Calculated properties

[r2SCAN+rVV10] triclinic C12H13N3O5 in P-1: mean Bader charge (C) = 0.21 e, mean Bader charge (H) = 0.20 e, mean Bader charge (O) = -0.84 e, mean Bader charge (N) = -0.29 e